Simulation summary

1. Pa3P4 (space group I-43d): r2SCAN net spin moment 0.00 μB per atom